DFT results

Compound, Symmetry, Method, "Weighted electron mobility, the mobility times the density-of-states mass to the power 3/2 [cm²/(V s)]", "Electron mobility along c, where the crystal is tetragonal, trigonal or hexagonal [cm²/(V s)]"
chalcopyrite-type LiPN2, -, "PBEsol, with HSE06's band energies", 88, 310
AgHg2AlS4, I-42m, "PBEsol, with HSE06's band energies", 23, 360